Simulation summary

r2SCAN+rVV10 predicts that CrIS (Pmmn, #59) has a site-projected magnetic moment of Cr of 2.80 μ_B and a site-projected magnetic moment of S of -0.11 μ_B.
GGA-PBEsol predicts that InSnF5 (Immm) (+1.5% biaxial strain in the (001) plane, other dimensions held) has a softest optical mode frequency at q = 0 (negative if unstable) of 19.40 cm⁻¹, a mean high-frequency relative permittivity of 2.758 and a n∞ (orientational average) of 1.661.
HSE gives gamma′-O₅V₂ (temperature: 300) a lattice thermal conductivity along the c axis at 300 K (BTE, HSE06) of 1.07 W/m·K. Experiment gives O5V2 (Pmmn) a thermal conductivity of 4.4 W/(m K) (298 K).
LDA gives Ca₂InIr₂ (Immm, #71) (remark: doubtful: it includes the strain energy of another functional's geometry) a formation energy per atom of -0.4 eV atom⁻¹.
r2SCAN with HSE06 band edges gives Sc(Si) in 3C-CSi (F-43m, #216) (in the growth that favours it most) (remark: further charges may be stable) a defect formation energy at the valence band maximum (q = 0) of 3.79 eV and a defect formation energy at the valence band maximum (q = -1) of 4.48 eV.
r2SCAN + SOC predicts that pyrite-type PdSb₂ (remark: The undoped crystal's own electrons and holes change the coefficient by 10 μV/K or more up to 10²¹ per cm³ at 300 K, up to 10²¹ at 600 K and up to 10²¹ at 900 K, and the second set's often at heavier doping and lower temperature too. Those values hang on the overlap, and on giving electrons and holes the same relaxation time. HSE06 gives these bands no gap) has a 300 K conductivity-to-relaxation-time ratio (undoped) of 150 ×10¹⁸ per Ω m s, a 600 K conductivity-to-relaxation-time ratio (undoped) of 150 ×10¹⁸ per Ω m s and a 900 K conductivity-to-relaxation-time ratio (undoped) of 160 ×10¹⁸ per Ω m s.
GGA-PBEsol gives C₄HfTi₃ (Cmmm, #65) an electronic density of states near the Fermi level (within about 0.2 eV) of 0.151 states/eV per atom.
r2SCAN+rVV10 gives Ni2RhTe6 (P-31m) an unscreened free-carrier plasma energy ħω_p of 4.27 eV, a minimum unscreened ħω_p over polarizations of 3.59 eV, an energy of the lowest plasmon mode of 18.52 eV, a plasmonic FOM (−Re ε/Im ε) at 633 nm of 0.23, a percentage of solar radiation absorbed by an opaque slab of 39 % and a luminous transmittance T_lum for a 10 nm thin film of 22 %.
r2SCAN+rVV10 predicts that Cl₅Li₂Pd (Cmcm, #63) has a minimum palladium–chlorine bond distance d_min of 2.30 Å and a minimum lithium–chlorine bond distance d_min of 2.41 Å.
r2SCAN+rVV10 gives Pt₂SSe₃ (P-3m1, #164) (at 300 K) a third- to second-order force ratio F3/F2 in percent at classical thermal displacements of 14, a 4ph percentage of the scattering rate of heat-carrying modes of 5 and a 100 × κC/(κP + κC) of 1.
MVS gives Ag₆BiSbSe₄Te₄ (P1, #1) an electronic density of states near the Fermi level (within about 0.4 eV) of 0.295 states/eV per atom.
r2SCAN+U gives B₂BaMnO₅ (P2₁/c, #14) (at 300 K) an intragranular κ_lat along the a axis (grain size 100 nm) of 1.8 W/m·K, a lattice thermal conductivity κL of an individual 100 nm crystallite along the b axis of 1.8 W/m·K and a lattice thermal conductivity κL of an individual 100 nm crystallite along the c axis of 1.8 W/m·K.
r2SCAN+rVV10 gives the In₅MgNi₆(100) surface (C2/m, #12) (13.1 Å film) a computed band gap of 0.0 eV.
WC predicts that NiRuSi (P4/nmm, #129) (on the lattice of PtNiSi) has a total magnetic moment per atom of 0.3 μB/atom.
r2SCAN+rVV10 gives BiCs₃Se₃ (P2₁3, #198) an energy separation ΔE to the next valence band of 0.00 eV.
PET-OMat-S (machine-learned potential) gives BaFe2PAs (I4mm) (+0.75% uniaxial strain along [100]) a softest optical mode frequency at q = 0 (negative if unstable) of 89.30 cm⁻¹.